Computed values

| formula | space group | functional | optical reflectivity R at 450 nm [%] | optical reflectivity R at 550 nm [%] | optical reflectivity R at 633 nm [%] | optical reflectivity R at 650 nm [%] |
|---|---|---|---|---|---|---|
| La3Cu2S6 | I4/mmm, #139 | r2SCAN meta-GGA | 29 | 25 | 23 | 22 |